Simulation summary

## tetragonal ZrThO<sub>4</sub> (P4/mmm, No. 123)
r²SCAN results
total magnetic moment: 0.00 μB/formula unit

## rhombohedral InCrBi<sub>2</sub>O<sub>6</sub> (R3, No. 146)
AM05 results
remark: another spin order may be lower
total magnetic moment: 3.0 μB/formula unit

## tetragonal IrRu<sub>2</sub>O<sub>7</sub> (P4<sub>2</sub>/mmc, No. 131)
r2SCAN+rVV10 results
total magnetic moment: 0.00 μB/formula unit

## orthorhombic NiPdCo (Imm2, No. 44)
PBEsol results
remark: another spin order may be lower
total magnetic moment: 2.79 μB/formula unit